DFT results

DFT (r2SCAN) predicts that tetragonal titanium vanadium iron carbide Ti₂VFe₃C in I4₁/amd has a volume of the unit cell of 688.2 Å³, a number of atoms in the cell of 56 and a volume per atom of 12.29 Å³.
EAM (force field) predicts that tetragonal Co-Pt compound Co₄Pt₃ in I4/mmm has a unit cell volume (14 atoms) of 176.5 Å³.
rev-vdW-DF2 predicts that orthorhombic silicon monoselenide in Imma has a cell volume V of 211.2 Å³ and a number of formula units Z of 4.
DFT (LDA) predicts that trigonal lithium hafnium bromide Li₂HfBr₆ in P-31m has a conventional cell volume of 219.5 Å³ and a number of formula units Z of 1.
DFT-PBEsol predicts that orthorhombic La-Ni-Ga-Al compound La₂Ni₂Ga₃Al in Amm2 has a cell volume V of 310.2 Å³, a number of formula units Z of 2 and a volume per atom of 19.39 Å³.
DFT (r2SCAN) gives monoclinic Hf₄NO in P2₁/c a cell volume V of 183.2 Å³ and a number of formula units Z of 2.
SevenNet-0 (machine-learned potential) predicts that rock salt scandium bismuthide in Fm-3m has a unit cell volume (8 atoms) of 221.1 Å³.
DFT (r2SCAN) predicts that AgLi2LaBi2 in P-3m1 has a unit cell volume of 147.0 Å³, a number of formula units Z of 1 and a volume per atom of 24.49 Å³.